{"compound": "Ba2SnS4", "space_group": "P21/c", "method": "r²SCAN+rVV10", "unit cell volume (28 atoms) [Å³]": 803.3}
{"compound": "orthorhombic Y2IrPtIn4", "space_group": "Amm2, No. 38", "method": "r2SCAN meta-GGA", "unit cell volume [Å³]": 350.9, "number of atoms in the cell": 16}
{"compound": "trigonal InAlN2", "space_group": "P3m1, No. 156", "method": "PET-MAD-S 1.6 (machine-learned potential)", "unit cell volume [Å³]": 51.49, "number of formula units Z": 1}
{"compound": "HfSbBi", "space_group": "P4/nmm", "method": "mBEEF", "volume of the unit cell [Å³]": 150.5, "number of formula units Z": 2}